formula & symmetry & system & method & remark & result \\
\hline
tetragonal ADA (NH$_{6}$AsO$_{4}$) & - & - & revPBE+D3 & - & computed E$_{gap}$ 4.5 eV \\
La-Rh-Zn compound La$_{3}$Rh$_{2}$Zn & P4/mmm & - & r2SCAN meta-GGA & - & PDOS(E$_{F}$) of lanthanum 5d orbitals per eV per atom of La 0.64; PDOS(E$_{F}$) of lanthanum 4f orbitals per eV per atom of La 0.076; PDOS(E$_{F}$) of rhodium 4d orbitals per eV per atom of Rh 0.28; PDOS(E$_{F}$) of zinc 3d orbitals per eV per atom of Zn 0.012 \\
Fe5SiB2 & I4/mcm & neutral Fe vacancy, site 16l at 0.17 0.67 0.14, Fe-rich & r2SCAN meta-GGA & - & formation enthalpy 1.7 eV \\
CaIr$_{2}$P$_{2}$ (calcium iridium phosphide) & P3$_{2}$21 & S substitutional on P, optimal growth conditions for forming the defect & r2SCAN with HSE06 band edges & - & charge-state +1 formation energy (E$_{F}$ at the VB maximum) 2.01 eV; charge-state -1 formation energy (E$_{F}$ at the VB maximum) 3.18 eV; charge-state -2 formation energy (E$_{F}$ at the VB maximum) 3.98 eV; charge-state -3 formation energy (E$_{F}$ at the VB maximum) 4.82 eV \\
GaAlN$_{2}$ (gallium aluminum nitride) & Pna2$_{1}$ & - & HSE06 hybrid DFT & - & computed direct gap E$_{g}$^dir 4.40 eV; computed fundamental gap including spin–orbit effects 4.40 eV \\
Fe5Zn2Ga & I4/mmm & - & r2SCAN meta-GGA & - & nearest-neighbour spacing d(Fe–Fe) 2.53 Å; nearest-neighbour Fe–Ga distance 2.53 Å; nearest-neighbour spacing d(Zn–Zn) 2.53 Å \\
Sc$_{2}$Co$_{5}$AlB$_{2}$ (scandium cobalt aluminum boride) & P4/mbm & - & r2SCAN+DMFT at 600 K with a fixed double counting & - & relative DMFT spectral weight of the magnetic ions at the poorer gap edge (taken as 0 for no gap or a gap set by a wide band) 0.00 % \\
CaPb$_{2}$B$_{6}$O$_{12}$ & R$\bar{3}$ & biaxially strained by -0.75% in the (0001) plane & rev-vdW-DF2 & - & computed E$_{gap}$ 4.1 eV \\
ZrSe$_{2}$ (zirconium selenide) & R$\bar{3}$m & - & r2SCAN with spin–orbit coupling & The undoped crystal's own electrons and holes change the coefficient by 10 μV/K or more up to 10¹⁹ per cm³ at 600 K and up to 10¹⁹ at 900 K, and the second set's often at heavier doping and lower temperature too. Those values, of which some even have their sign reversed, hang on the gap, and on giving electrons and holes the same relaxation time. r2SCAN usually makes a gap too narrow. HSE06 gives these bands a gap of 0.71 eV & a-axis electrical conductivity per relaxation time σ/τ of the undoped material at 300 K 0.0012 ×10¹⁸ per Ω m s; a-axis electrical conductivity per relaxation time σ/τ of the undoped material at 600 K 0.18 ×10¹⁸ per Ω m s; a-axis electrical conductivity per relaxation time σ/τ of the undoped material at 900 K 1.3 ×10¹⁸ per Ω m s; intrinsic c-axis conductivity per unit relaxation time (σ$_{c}$/τ) at T = 300 K 0.00031 ×10¹⁸ per Ω m s; intrinsic c-axis conductivity per unit relaxation time (σ$_{c}$/τ) at T = 600 K 0.070 ×10¹⁸ per Ω m s; intrinsic c-axis conductivity per unit relaxation time (σ$_{c}$/τ) at T = 900 K 0.56 ×10¹⁸ per Ω m s \\
Li$_{2}$VF$_{5}$ (lithium vanadium fluoride) & C2/c & - & r2SCAN+U & - & elastic constant C$_{11}$ 72.8 GPa; elastic constant C$_{12}$ 39.5 GPa; elastic constant C$_{13}$ 38.6 GPa; elastic constant C$_{22}$ 115 GPa; elastic constant C$_{23}$ 44.9 GPa; elastic constant C$_{33}$ 127 GPa \\
Cr-Ru-Zn compound CrRuZn & I4mm & - & r2SCAN meta-GGA & - & E$_{form}$ 0.0 eV per atom \\
K$_{3}$AlO$_{3}$ (potassium aluminum oxide) & C2/m & electrons in the conduction band & HSE06 with spin–orbit coupling & - & Seebeck coefficient S at T = 900 K and doping concentration 1e+18 cm⁻³ -535 μV/K; Seebeck coefficient S at T = 900 K and doping concentration 1e+19 cm⁻³ -338 μV/K; Seebeck coefficient S at T = 900 K and doping concentration 1e+20 cm⁻³ -156 μV/K \\
AgNO$_{3}$ & R3m & electrons in the conduction band & HSE06 with spin–orbit coupling & - & Seebeck coefficient S at T = 600 K and doping concentration 1e+18 cm⁻³ -606 μV/K; Seebeck coefficient S at T = 600 K and doping concentration 1e+19 cm⁻³ -408 μV/K; Seebeck coefficient S at T = 600 K and doping concentration 1e+20 cm⁻³ -219 μV/K; Seebeck coefficient S at T = 600 K and doping concentration 1e+21 cm⁻³ -78 μV/K \\
a-SiON$_{0.67}$ & - & - & r2SCAN+rVV10 & a learned potential made the glass & phonon heat capacity C$_{v}$(500 K) in the harmonic approximation 0.963 J g⁻¹ K⁻¹; phonon heat capacity C$_{v}$(600 K) in the harmonic approximation 1.03 J g⁻¹ K⁻¹ \\
Bi$_{2}$O$_{2}$Te & I4/mmm & Ga substitutional on Bi, substituted fraction x = 1/10 & SevenNet-0 (machine-learned potential) & - & substitution energy E$_{sub}$ -0.3 eV \\
Cs$_{3}$ReO$_{5}$ (cesium rhenium oxide) & Cmcm & positive charge carriers (holes) & r2SCAN with spin–orbit coupling & The holes are so heavy that they may hop rather than move in bands, which the calculation assumes & Seebeck coefficient S at T = 300 K and doping concentration 1e+18 cm⁻³ 808 μV/K; Seebeck coefficient S at T = 300 K and doping concentration 1e+19 cm⁻³ 609 μV/K; Seebeck coefficient S at T = 300 K and doping concentration 1e+20 cm⁻³ 411 μV/K; Seebeck coefficient S at T = 300 K and doping concentration 1e+21 cm⁻³ 209 μV/K \\